TePI (space group No. 156); rVV10; hole effective mass (harmonic mean over directions): 0.350 m0; isotropic shear modulus μ (Hill approximation): 17.38 GPa; polycrystalline Young's modulus (Hill): 43.79 GPa; C11: 73.26 GPa; C12: 20.30 GPa
HfTaVN3 (space group P3m1); MS2; volume: 10 Å3/atom
Bi2Sn3In8 (space group No. 12); r2SCAN meta-GGA; In 5s partial density of states at the Fermi level per eV per In atom: 0.13; In 5p partial density of states at the Fermi level per eV per In atom: 0.29; Sn 5s partial density of states at the Fermi level per eV per Sn atom: 0.079; Sn 5p partial density of states at the Fermi level per eV per Sn atom: 0.46; Bi 6s partial density of states at the Fermi level per eV per Bi atom: 0.044; Bi 6p partial density of states at the Fermi level per eV per Bi atom: 0.47
GaIn5As3Sb3 (space group Pmm2); r2SCAN meta-GGA; volume: 31 Å3/atom
RuCuSr2O6 (space group No. 87), 99Ru Mössbauer spectrum; r2SCAN meta-GGA; Ru isomer shift relative to Ru metal: 0.25 mm/s; Ru quadrupole interaction eQV_zz: -0.38 mm/s; principal EFG component Vzz at the Ru site: -4.89 ×10²¹ V/m²; asymmetry parameter η of the Ru EFG tensor: 0.00
MgY3La3S8 (space group No. 166); r2SCAN meta-GGA; wavelength of the dip in reflectivity: 440 nm; reflectivity at the bottom of the spectral dip: 7 %
In2PmCsBr6 (space group No. 146); HSE06 hybrid DFT (remark: 4f levels left out); theoretical minimum direct band gap: 4.01 eV
anatase TiO2, niobium incorporated on the titanium sublattice complexed with magnesium incorporated on the titanium sublattice (Nb_Ti–Mg_Ti); r2SCAN meta-GGA (remark: the host may rearrange around Mg_Ti–Nb_Ti(+1)); metastable (1+/0) level relative to the valence band maximum: 0.27 eV